When Ti3Al7 (C2/m) is calculated with DFT (r2SCAN), the ΔEf is -0.45 eV atom⁻¹.

We ran DFT (r2SCAN) on CuWO4 (P-1) and found that its ΔEf is -1.75 eV atom⁻¹.

When antiperovskite Sc3InC (Pm-3m) is calculated with DFT (r2SCAN), the ΔEf is -0.81 eV atom⁻¹.

We ran DFT (PBEsol) on BaMgCO3F2 (P63/m) and found that its ΔEf is -2.79 eV atom⁻¹.

When NbSbS (Immm) is calculated with DFT (PBEsol), the ΔEf is -0.44 eV atom⁻¹.

We ran DFT (r2SCAN) on VGe2 (I4/mmm) and found that its ΔEf is -0.08 eV atom⁻¹.

When Ti5Si (Cmmm) is calculated with DFT (LDA) (remark: doubtful: it includes the strain energy of another functional's geometry), the ΔEf is -0.30 eV atom⁻¹.

We ran PET-MAD-S 1.6+D3(BJ) (machine-learned potential) on Al4N3P (Pm) and found that its ΔEf is -1.19 eV atom⁻¹.

We ran PET-MAD-S 1.6 (machine-learned potential) on Tl3PoF (Pm-3m) and found that its ΔEf is -0.90 eV atom⁻¹.

When Sr2CuGa2As3 (P-6m2) is calculated with r2SCAN+rVV10, the ΔEf is -0.83 eV atom⁻¹.

When TiFeB2 (P21/c) is calculated with OFR2 (remark: doubtful: it includes the strain energy of another functional's geometry), the ΔEf is -0.56 eV atom⁻¹.

When NdVO4 (I41/amd) is calculated with BEEF-vdW, the ΔEf is -3.04 eV atom⁻¹.